First-principles data

crystal, symmetry, method, remark, magnetic moment [μB/formula unit]
In2Tl2Dy, "Cmmm, No. 65", DFT-r2SCAN, 4f moments left out, 0.00